Computed values

Within r2SCAN with HSE06 band edges, Fe replacing Si (FeSi) in barium disilicate (BaSi₂O₅) in Pnma (remark: further charges may be stable) is found to have a number of unpaired spins in charge state +1 of 3, a number of unpaired spins in charge state 0 of 4, a number of unpaired spins in charge state -1 of 5 and a number of unpaired spins in charge state -2 of 4.

N replacing O (NO) in corundum-type indium oxide in R3̄c was studied in r2SCAN with HSE06 band edges, where its number of unpaired spins in charge state +3 equals 2, its number of unpaired spins in charge state +2 equals 1, its number of unpaired spins in charge state +1 equals 0.00, its number of unpaired spins in charge state 0 equals 1 and its number of unpaired spins in charge state -1 equals 0.00.

Li on Zn's site in ZnAu2F8 in P21/c was studied in r2SCAN with HSE06 band edges (remark: further charges may be stable), where its number of unpaired spins in charge state 0 equals 1 and its number of unpaired spins in charge state -1 equals 0.00.

Within r2SCAN+rVV10 with HSE06 band edges, O replacing P (OP) in BeK₄P₂ in R3̄m is found to have a number of unpaired spins in charge state +1 of 0.00 and a number of unpaired spins in charge state 0 of 1.

Within r2SCAN with HSE06 band edges, La vacancy in La3BO3N2 in Pnma (site 4c at 0.13 0.25 0.73) is found to have a number of unpaired spins in charge state +3 of 0.00, a number of unpaired spins in charge state -2 of 1 and a number of unpaired spins in charge state -3 of 0.00.

Pb replacing Bi (Pb_Bi) in VBiCa₂O₆ in Cmc2₁ was studied in r2SCAN with HSE06 band edges, where its number of unpaired spins in charge state +1 equals 0.00, its number of unpaired spins in charge state 0 equals 1 and its number of unpaired spins in charge state -1 equals 0.00.

Cl on O's site in orthorhombic LaYO3 in Pnma (site 8d at 0.19 0.57 0.69) was studied in r2SCAN with HSE06 band edges, where its number of unpaired spins in charge state +1 equals 0.00, its number of unpaired spins in charge state 0 equals 1 and its number of unpaired spins in charge state -1 equals 0.00.

Within r2SCAN with HSE06 band edges, Cl replacing O (ClO) in strontium scandate (SrSc₂O₄) in Pnma (site 4c at 0.29 0.25 0.84) (remark: further charges may be stable) is found to have a number of unpaired spins in charge state +1 of 0.00 and a number of unpaired spins in charge state 0 of 1.

A vacant Sc site (VSc) in Sc₂CdSe₄ in Fd3̄m was studied in r2SCAN+rVV10 with HSE06 band edges (remark: further charges may be stable), where its number of unpaired spins in charge state +2 equals 1, its number of unpaired spins in charge state +1 equals 0.00, its number of unpaired spins in charge state -2 equals 1 and its number of unpaired spins in charge state -3 equals 0.00.

Within r2SCAN with HSE06 band edges, a Si-on-Al antisite (SiAl) in Al₂Si₂O₇ in C2/c is found to have a number of unpaired spins in charge state +1 of 0.00, a number of unpaired spins in charge state 0 of 1, a number of unpaired spins in charge state -1 of 0.00, a number of unpaired spins in charge state -2 of 1 and a number of unpaired spins in charge state -3 of 0.00.

Within r2SCAN+rVV10 with HSE06 band edges, Cl on S's site in r-BS in R-3m is found to have a number of unpaired spins in charge state +1 of 0.00, a number of unpaired spins in charge state 0 of 1 and a number of unpaired spins in charge state -1 of 0.00.

Within r2SCAN with HSE06 band edges, Al replacing Si (AlSi) in Nd₄Na₅Si₄O₁₆F in I4̄ is found to have a number of unpaired spins in charge state 0 of 1 and a number of unpaired spins in charge state -1 of 0.00.